Q: What does DFT-PBEsol give for CsRbSe (space group P4/nmm)?
A: The cell volume (Z = 6) is 805.9 Å³.

Q: What does DFT (LDA) give for CuInO2 (space group R3m)?
A: The conventional cell volume (hexagonal axes) is 156.9 Å³ and the number of atoms in the cell is 12.

Q: What does MACE-MPA-0 (machine-learned potential) give for Zr4NiGe (space group I422)?
A: The unit cell volume is 233.8 Å³, the number of atoms in the cell is 12 and the volume per atom is 19.48 Å³.

Task: estimate the r²SCAN+rVV10 result for CsMnHfAsS2 (space group Cmcm).
Answer: cell volume V 611.0 Å³ and number of formula units Z 4

Q: What does DFT-PBEsol give for Zr3InB4 (space group Pmmm)?
A: The volume of the unit cell is 102.7 Å³, the number of atoms in the cell is 8 and the volume per atom is 12.84 Å³.

Task: estimate the WC result for BaPt2Au3 (space group Cmmm).
Answer: conventional cell volume (Z = 2) 248.5 Å³ and volume per atom 20.71 Å³

Q: What does DFT-PBEsol give for MgNiPdAl (space group I4/mmm)?
A: The unit-cell volume is 221.9 Å³ and the number of formula units Z is 4.

Task: estimate the MACE-MPA-0 (machine-learned potential) result for Mg3ZnGe2O8 (space group R-3m).
Answer: unit-cell volume (hexagonal axes) 445.6 Å³ and number of formula units Z 3

Q: What does r²SCAN+rVV10 give for Rb3ZnCl5 (space group Fm-3m)?
A: The unit cell volume is 2605 Å³ and the number of formula units Z is 8.

Task: estimate the DFT-HSE06 result for AlBP2 (space group Pmn2_1).
Answer: conventional cell volume (8 atoms) 125.0 Å³

Task: estimate the DFT-PBEsol result for MnCoZn4 (space group P4/mmm).
Answer: cell volume 75.34 Å³ and number of atoms in the cell 6

Task: estimate the DFT-r2SCAN result for RaMn2ThO6 (space group Pmc21).
Answer: unit cell volume (Z = 2) 251.2 Å³ and volume per atom 12.56 Å³